| Formula | Space group | Functional | Result |
|---|---|---|---|
| orthorhombic YP₅O₁₄ | - | r²SCAN shifted to the HSE06 gap | n_a(589 nm) 1.61; refractive index along the b axis at 589 nm 1.61; refractive index along the c axis at 589 nm 1.63 |
| HoPtF₇ | #14 | r²SCAN shifted to the HSE06 gap | refractive index along the b axis at 589 nm 1.64; refractive index approximately perpendicular to (001) at a wavelength of 589 nm 1.64; refractive index for 589 nm light polarised at an angle of 9° to the a-axis 1.65 |
| GaAsSeS₃ | #1 | r²SCAN+rVV10 shifted to the HSE06 gap | n at 589 nm along the indicatrix axis 32° from the crystallographic c axis 2.63; refractive index at 589 nm for light polarized at 21° to b 2.66; refractive index for 589 nm light polarised at an angle of 30° to the a-axis 2.72 |
| K2LiVO4 | C2/m | r²SCAN shifted to the HSE06 gap | refractive index along the b axis at 589 nm 1.78; refractive index for 589 nm light polarised at an angle of 15° to the a-axis 1.78; n at 589 nm along the indicatrix axis 15° from the crystallographic c axis 1.80 |